Computed values

crystal  symmetry  theory  hyperbolic window width [eV]  mean ε2 over 800–2500 nm (interband only, no Drude term)
Ru4RhAl5  P4/mmm  DFT (r2SCAN)  0.00  11